DFT results

r²SCAN predicts that ScPt6Ga [P4/mmm] has a shortest Pt–Ga bond length of 2.76 Å, a first-neighbor distance r(Pt–Pt) of 2.76 Å and a shortest Sc–Pt bond length of 2.80 Å.
SOGGA predicts that a palladium substitutional on lithium (Pd(Li)) in LiBa2AgP2 [P-6m2] (1 out of 4) has a computed HOMO-LUMO energy gap ΔEHL of 0.000 eV.
r²SCAN+U+rVV10 predicts that Cu5MnBr12 [C2/m] has an E above hull of 14 meV per atom and a density ρ of 4.87 g/cm3.
r²SCAN gives SrNb3S6 [P63/mcm] an E_f of -1.6 eV per atom.
r²SCAN predicts that Sc4Pd5Zn [P4/mmm] has an unscreened Drude plasma frequency ħω_p of 5.34 eV, a lowest of the three principal unscreened plasma energies of 4.34 eV, a lowest plasmon excitation energy of 10.67 eV, a plasmonic figure of merit −ε′/ε″ at 633 nm of 0.41, a fraction of incident sunlight absorbed by an opaque specimen of 38 % and a luminous transmittance of a 10 nm thick film of 45 %.
r²SCAN predicts that Ti4Ir2N [Fd-3m] has an electron occupation of the 3d subshell per titanium atom of 2.8, a centroid of the occupied Ti 3d PDOS (EF = 0) of -2.58 eV, an electron occupation of the 5d subshell per iridium atom of 7.9, a centroid of the occupied Ir 5d PDOS (EF = 0) of -3.53 eV, an electron occupation of the 2p subshell per nitrogen atom of 4.2 and a centroid of the occupied N 2p PDOS (EF = 0) of -4.99 eV.
optB88-vdW gives Zr3Sn [P63/mmc] a density of electronic states g(E) within roughly 0.4 eV on either side of the Fermi level of 0.998 states/eV per atom.
r²SCAN gives La2Al3Si4 [Cmce] a Drude plasma energy ħΩ_p of 3.18 eV, a root-mean-square Fermi velocity of 4.92 ×10⁵ m/s, an electrical resistivity times electron MFP of 27.6 ×10⁻¹⁶ Ω m², a smallest intraband plasma frequency of 1.98 eV, a largest principal value of ωp of 4.48 eV and a resistivity–mean free path product along the best axis of 17.1 ×10⁻¹⁶ Ω m².
HSE06 predicts that In2GaAl2N5 [R3m] has a computed lowest direct bandgap of 1.837 eV.
r²SCAN gives the (01-18) surface of Mg4PdAu3 [R-3m] (top layer Mg4PdAu3, then Mg4PdAu3) a vertical relaxation of surface gold (negative towards the centre of the slab) of -0.09 Å, a vertical relaxation of surface magnesium (negative towards the centre of the slab) of 0.06 Å and a vertical relaxation of surface palladium (negative towards the centre of the slab) of -0.21 Å.
PBEsol predicts that anhydrous phase B (Mg14Si5O24) ((001) in-plane biaxial strain of +1%) has a lowest zone-center optical phonon frequency (negative if imaginary) of 106.6 cm⁻¹.
r²SCAN+U gives AlWO4 [P2_1/c] a shortest Al–O bond length of 1.91 Å and a shortest W–O bond length of 1.93 Å.
r²SCAN gives NbMo4Ir5 [P4/mmm] a Fermi-level DOS projected onto Nb 4d orbitals (per eV per Nb atom) of 0.68, a Fermi-level DOS projected onto Mo 4d orbitals (per eV per Mo atom) of 0.60 and a Fermi-level DOS projected onto Ir 5d orbitals (per eV per Ir atom) of 0.36.
r²SCAN predicts that InZrS2 [R3m] has a ⟨q_Bader⟩(In) of 0.43 e, a ⟨q_Bader⟩(Zr) of 2.04 e and a ⟨q_Bader⟩(S) of -1.24 e.
r²SCAN predicts that In3Ga2Sn4 [C2/c] has a DOS at EF of 0.36 per eV per atom.
HSE06 predicts that a substitutionally disordered alloy of ScxBi1−xVO4 (x = 0.75) [I4_1/amd] has a computed E_gap of 3.8 eV.
LDA gives CdHgSe2 [P4/mmm] a C13 of 46.21 GPa, a C33 of 151.2 GPa, a C44 of 22.94 GPa, an isotropic Poisson ratio (VRH) of 0.324, a longitudinal wave speed cL in a polycrystal of 3.777 km s⁻¹ and a transverse acoustic velocity vT in polycrystalline form of 1.927 km s⁻¹.
r²SCAN gives Zr3MoPd2Si3 [Amm2] a computed E_gap of 0.0 eV.
r²SCAN gives Sc2GeO5 [C2/c] a CB effective mass me* at 40° from the a* direction of 0.82 mₑ, a me* along b of 1.8 mₑ and an effective electron mass at 40° to the c direction of 1.9 mₑ.
r²SCAN gives ScRh8 [I4/mmm] a Fermi-level DOS projected onto Sc 3d orbitals (per eV per Sc atom) of 0.30 and a Fermi-level DOS projected onto Rh 4d orbitals (per eV per Rh atom) of 1.30.
r²SCAN predicts that LaAgO3 [R-3c] has an electric field gradient Vzz at Ag of 1.33 ×10²¹ V/m², an EFG asymmetry parameter η at the Ag site of 0.00, an electric field gradient Vzz at La of 15.4 ×10²¹ V/m², an EFG asymmetry parameter η at the La site of 0.00, a magnitude of e²qQ/h at the La site of 76.7 MHz and a highest pure quadrupole resonance frequency of lanthanum of 16.4 MHz.
r²SCAN predicts that La2Rh4PdSb3 [P-4m2] has a computed E_gap with SO coupling of 0.00 eV.
r²SCAN with HSE06's shift predicts that amorphous (SiO2)0.35(ZrO2)0.15(TeO2)0.5 (remark: a learned potential made the glass) has a computed Tauc band gap of 3.97 eV and an index of refraction (n) for 633 nm light of 1.915.
r²SCAN gives LaPdGe2 [Cmcm] a vibrational Helmholtz free energy at 50 K of 24 meV per atom, a vibrational Helmholtz free energy at 100 K of 18 meV per atom, a vibrational Helmholtz free energy at 200 K of -5 meV per atom, a vibrational Helmholtz free energy at 298 K of -40 meV per atom, a vibrational Helmholtz free energy at 600 K of -192 meV per atom and a vibrational Helmholtz free energy at 1000 K of -453 meV per atom.
r²SCAN+U predicts that CaV2O4 [P1] has a computed E_gap of 0.8 eV. Experimentally, CaV2O4 (calcium ferrite type, Pnma) has an optical gap of 0.07 eV (polycrystal, onset of interband conductivity, optical conductivity).
r²SCAN+U predicts that BiMnO(AsO4) [P-1] has an antiferromagnetic transition temperature of 12 K, a mean-field transition temperature TMF of 19 K, a θCW of -15 K, a spin-wave bandwidth of 2.3 meV, a maximum magnon velocity v_max of 1.3 km s⁻¹ and a lowest magnon velocity of 0.30 km s⁻¹.
r²SCAN+U+rVV10 gives In2CrF5 [P-1] an In-projected ⟨ωph⟩ of 72 cm⁻¹, a Cr-projected ⟨ωph⟩ of 331 cm⁻¹ and a F-projected ⟨ωph⟩ of 270 cm⁻¹.
r²SCAN+rVV10 predicts that K2PuBr6 [C2/m] has a mean atomic volume of 34 A^3/atom.
r²SCAN+rVV10 predicts that LiAg4Cl5 [P3m1] has a ⟨q_Bader⟩(Li) of 0.90 e, a ⟨q_Bader⟩(Ag) of 0.58 e and a ⟨q_Bader⟩(Cl) of -0.64 e.
r²SCAN+rVV10 shifted to the HSE06 gap predicts that C11H16N3O8P [P-1] has a refractive index extrapolated to infinite wavelength of 1.81, an electronic part of the relative permittivity (εel) of 3.28, an optical constant n at 589 nm of 1.92, a double refraction at long wavelengths of 0.414, an optical anisotropy Δn (589 nm) of 0.559 and a constringence of 6.6.
r²SCAN predicts that Bi14Mo5O36 [C2] has an E(VB) − E(VB−1) of 0.00 eV.
r²SCAN predicts that the (0 0 1) surface of Cu6Ag [Immm] has a workfunction of 4.2 eV.